DFT results

r²SCAN predicts that Sr2Pd4BiAs3 (P-4m2) has a mean Bader atomic volume of strontium of 18.8 Å3, a mean Bader atomic volume of palladium of 21.0 Å3, a mean Bader atomic volume of bismuth of 25.2 Å3 and a mean Bader atomic volume of arsenic of 22.1 Å3.
r²SCAN predicts that CsPb (I41/acd) has a mean Bader atomic volume of cesium of 45.1 Å3 and a mean Bader atomic volume of lead of 52.3 Å3.
r2SCAN+rVV10 gives hexagonal ordered PbI1.5Br0.5 (P6_3mc) a mean Bader atomic volume of lead of 26.4 Å3, a mean Bader atomic volume of iodine of 49.2 Å3 and a mean Bader atomic volume of bromine of 39.9 Å3.
r²SCAN predicts that tetragonal CrPd6Cu (P4/mmm) has a mean Bader atomic volume of chromium of 10.5 Å3, a mean Bader atomic volume of palladium of 15.6 Å3 and a mean Bader atomic volume of copper of 11.3 Å3.
r2SCAN+rVV10 predicts that triclinic C13H11BF2N2O (P-1) has a mean Bader atomic volume of carbon of 10.5 Å3, a mean Bader atomic volume of hydrogen of 6.2 Å3, a mean Bader atomic volume of boron of 1.1 Å3, a mean Bader atomic volume of oxygen of 14.6 Å3, a mean Bader atomic volume of nitrogen of 13.8 Å3 and a mean Bader atomic volume of fluorine of 17.1 Å3.
r2SCAN+rVV10 predicts that orthorhombic AuTeO4 (Cmmm) has a mean Bader atomic volume of gold of 17.9 Å3, a mean Bader atomic volume of tellurium of 10.5 Å3 and a mean Bader atomic volume of oxygen of 14.0 Å3.
r²SCAN gives tetragonal La2Pt4AsP3 (P-4m2) a mean Bader atomic volume of lanthanum of 20.1 Å3, a mean Bader atomic volume of platinum of 20.1 Å3, a mean Bader atomic volume of arsenic of 16.2 Å3 and a mean Bader atomic volume of phosphorus of 16.0 Å3.
r²SCAN predicts that tetragonal Ca2NiIr3Ge4 (P-4m2) has a mean Bader atomic volume of calcium of 13.1 Å3, a mean Bader atomic volume of nickel of 14.6 Å3, a mean Bader atomic volume of iridium of 24.1 Å3 and a mean Bader atomic volume of germanium of 15.9 Å3.
r²SCAN predicts that tetragonal ScMg2SnC (P4/mmm) has a mean Bader atomic volume of scandium of 11.5 Å3, a mean Bader atomic volume of magnesium of 6.0 Å3, a mean Bader atomic volume of tin of 42.7 Å3 and a mean Bader atomic volume of carbon of 22.7 Å3.
r²SCAN predicts that monoclinic PaTcIn (C2/m) has a mean Bader atomic volume of protactinium of 23.1 Å3, a mean Bader atomic volume of technetium of 20.9 Å3 and a mean Bader atomic volume of indium of 22.3 Å3.
r²SCAN predicts that RbSbSeO6 (P312) has a mean Bader atomic volume of rubidium of 27.0 Å3, a mean Bader atomic volume of antimony of 9.4 Å3, a mean Bader atomic volume of selenium of 6.4 Å3 and a mean Bader atomic volume of oxygen of 15.2 Å3.
r2SCAN+U gives tetragonal Cs3WF8 (I-42m) a mean Bader atomic volume of cesium of 35.9 Å3, a mean Bader atomic volume of tungsten of 8.9 Å3 and a mean Bader atomic volume of fluorine of 14.3 Å3.
r2SCAN+rVV10 predicts that triclinic C16H11BrCl2O2 (P-1) has a mean Bader atomic volume of carbon of 10.0 Å3, a mean Bader atomic volume of hydrogen of 6.2 Å3, a mean Bader atomic volume of oxygen of 16.4 Å3, a mean Bader atomic volume of bromine of 35.9 Å3 and a mean Bader atomic volume of chlorine of 30.3 Å3.
r²SCAN predicts that cubic BiPdSe (P2_13) has a mean Bader atomic volume of bismuth of 25.0 Å3, a mean Bader atomic volume of palladium of 19.0 Å3 and a mean Bader atomic volume of selenium of 24.6 Å3.
r2SCAN+U predicts that monoclinic MgMn2O4 (magnesium manganese(III) oxide) (Cm) has a mean Bader atomic volume of magnesium of 4.9 Å3, a mean Bader atomic volume of manganese of 8.6 Å3 and a mean Bader atomic volume of oxygen of 13.3 Å3.
r²SCAN predicts that cubic Ba2ZnH6 (Fm-3m) has a mean Bader atomic volume of barium of 25.6 Å3, a mean Bader atomic volume of zinc of 11.4 Å3 and a mean Bader atomic volume of hydrogen of 10.3 Å3.